Computed values

L1₁-ordered CuPt
functional: r2SCAN with the coupling to phonons
γ (r2SCAN): 2.03 mJ/(mol K²)
expt.: CuPt (Fm-3m): Sommerfeld coefficient = 1.65 mJ/(mol K²) (disordered)